Calculated properties

r2SCAN meta-GGA gives Ti₂MnCoRh₂Al₂ [P-4m2, #115] a formation energy relative to the convex hull of 5 meV/atom, a cohesive energy of 5.18 eV per atom, a density of states at the Fermi level of 0.40 per eV per atom, an unrenormalised electronic heat capacity coefficient of 7.60 mJ/(mol K²) and a ρ_calc of 7.06 g/cm³.
r2SCAN+rVV10 gives CsScInTe₃ [P2₁/m, #11] a formation energy relative to the convex hull of 54 meV/atom, a cohesive energy of 3.63 eV per atom, a density of states at the Fermi level of 0.31 per eV per atom, an unrenormalised electronic heat capacity coefficient of 4.38 mJ/(mol K²), a ρ_calc of 5.10 g/cm³ and a formation energy with SOC of -1.099 eV per atom.